Co2 La1 Zr1 [P4/mmm]
functional: PBEsol
conventional cell volume: 70.21 Å³
number of formula units Z: 1

Rb2CrO4 [Pnma]
functional: r2SCAN
conventional cell volume: 518.3 Å³
number of formula units Z: 4

Y3WHf3N8 [R-3m]
functional: MACE-MPA-0 (machine-learned potential)
conventional cell volume (hexagonal axes): 593.6 Å³
number of formula units Z: 3
volume per atom: 13.19 Å³

ordered SnSe0.75S0.25 [Pm-3m]
functional: PBEsol
conventional cell volume (8 atoms): 203.7 Å³
volume per atom: 25.46 Å³

SrCa2S3 [P-3m1]
functional: PBEsol
conventional cell volume: 142.8 Å³
number of formula units Z: 1

Pt1 Se4 Sn1 [C2/m]
functional: vdW-DF2
conventional cell volume (12 atoms): 331.8 Å³

cadmium niobate [Fd-3m]
functional: r2SCAN
conventional cell volume: 1121 Å³
number of formula units Z: 8
volume per atom: 12.74 Å³

Li1 Na1 Se3 Zr1 [C2/m]
functional: PET-MAD-S 1.6 (machine-learned potential)
conventional cell volume: 536.3 Å³
number of atoms in the cell: 24

CsIr2Sb2 [I4/mmm]
functional: r2SCAN+rVV10
conventional cell volume (Z = 2): 272.9 Å³

BaTe [P63/mmc]
functional: PBE
conventional cell volume (8 atoms): 355.1 Å³

Ag3 P1 S2 Te2 [Pc]
functional: r2SCAN
conventional cell volume: 421.2 Å³
number of formula units Z: 2

Ge2 Sb2 Se6 Sn1 [R3m]
functional: optB88-vdW
conventional cell volume (hexagonal axes): 911.7 Å³
number of atoms in the cell: 33